Simulation summary

| formula | space group | case | theory | result |
|---|---|---|---|---|
| MoReS2Se2 | Cm | sheet, 1 layer | PBE+D3(BJ) | energy of cleavage 0.60 J m⁻² |
| Si | Cmcm | - | r2SCAN | frequency of the highest optical mode at Γ in the computed cell 513.9 cm^-1 |